Simulation summary

formula, symmetry, case, functional, result
Mg₂Ga₂Se₂S₃, #164, -, r2SCAN+rVV10, distance between the nearest gallium and sulfur atoms 2.18 Å; distance between the nearest gallium and selenium atoms 2.45 Å; distance between the nearest magnesium and sulfur atoms 2.54 Å
orthorhombic antiperovskite Ca₃GeO, #62, at 600 K, r2SCAN, lattice thermal conductivity 1.6 W/(m·K); isotopically pure lattice thermal conductivity 1.6 W/(m·K); κ_lat (grain size 100 nm) 1.5 W/(m·K); lattice thermal diffusivity α_L 0.81 mm²/s; isochoric volumetric heat capacity 1.94 MJ/(m³ K); heat-capacity-weighted anharmonic phonon linewidth as a percentage of frequency 5.6